First-principles data

* cesium hexachlorotantalate(V) (P63mc): r²SCAN density 3.12 g/cm³, energy above competing phases 11 meV/atom, cohesive energy 3.90 eV/atom
* Sr2HgSn (Cmcm): r2SCAN+rVV10 density 6.53 g/cm³, energy above competing phases 44 meV/atom, cohesive energy 2.74 eV/atom, states at Fermi level 0.16 per eV per atom
* inverse spinel nickel manganite (Imma): GGA-PBE density 5.31 g/cm³, energy above competing phases 60 meV/atom, cohesive energy 4.96 eV/atom, states at Fermi level 0.03 per eV per atom
* magnesium germanium diphosphide (Pna21): r²SCAN density 2.979 g/cm³, mean distance to the nearest neighbour 2.372 Å, lattice constant a 6.743 Å, lattice constant b 8.110 Å, lattice constant c 6.478 Å, mean distance from the P site to its 4 nearest neighbours 2.437 Å; vs expt.: MgGeP2 (sphalerite, F-43m): density 2.92 g/cm³ (298 K, X-ray)
* germanium(II) fluoride (C2221), no spin: r²SCAN density 3.28 g/cm³, cohesive energy 4.05 eV/atom; vs expt.: GeF2 (P212121): cohesive energy 4.19 eV per atom (heats of formation); GeF2 (orthorhombic, P212121): density 3.64 g/cm³ (298 K)
* Cs2NaBAs2 (C2/m): r2SCAN+rVV10 density 3.73 g/cm³, cohesive energy 2.98 eV/atom
* diindium tritelluride (Cc): r2SCAN+rVV10 density 5.66 g/cm³, energy above competing phases -7 meV/atom, cohesive energy 2.98 eV/atom; vs expt.: In2Te3 (F-43m): density 5.8 g/cm³, cohesive energy 2.72 eV per atom (heats of formation)
* Cs2Ag2HfTe4 (P42/mcm): GGA-PBE density 5.63 g/cm³, energy above competing phases -100 meV/atom, cohesive energy 3.29 eV/atom